Computed values

B₄P₂AsSb [No. 115] by GFN1-xTB (tight binding) → hole mass (harmonic mean over directions) 0.201 m_e, shear modulus (Hill average) 114.3 GPa, Young's modulus (Hill average) 272.6 GPa, elastic constant C11 323.0 GPa, elastic constant C12 34.80 GPa
TiSiO₄ [No. 88], +1.5% [110] uniaxial strain by PBEsol (remark: doubtful) → hole mass (harmonic mean over directions) 1.391 m_e
GaBN2 [P-6m2] by LDA (remark: doubtful: it relaxed to a cell whose proportions differ from the given one's by over 8%) → hole mass (harmonic mean over directions) 0.559 m_e
C₄H₄I₂ZnN₂ [No. 74] by TASK → hole mass (harmonic mean over directions) 0.754 m_e
ordered SnMgS₁.₅Se₀.₅ [No. 25] by r2SCAN+SOC (remark: doubtful) → hole mass (harmonic mean over directions) 0.508 m_e
Zn5HgSe3Te3 [P3m1], at 1.5 GPa by PBEsol → hole mass (harmonic mean over directions) 0.159 m_e, median energy of the optical transitions 4.368 eV
HgN2 [C2/m] by r²SCAN → hole mass (harmonic mean over directions) 0.463 m_e
MgAl2Se2S2 [C2], 1 + 1 superlattice by r²SCAN → hole mass (harmonic mean over directions) 1.219 m_e
C₂₂H₂₄Te₄ [No. 2] by LDA → hole mass (harmonic mean over directions) 3.466 m_e
SnSr₂Se₃ [No. 164] by AM05 → hole mass (harmonic mean over directions) 0.447 m_e
chalcopyrite ZnSiAs₂ by PBEsol → hole mass (harmonic mean over directions) 0.151 m_e
Zn2SiGeSb4 [I-4] by r²SCAN → hole mass (harmonic mean over directions) 0.083 m_e, highest zone-centre vibration of the computed cell 332.2 cm⁻¹, energy of mixing from ZnGeSb2 and ZnSiSb2 in the I-42d structure 0.081 meV/atom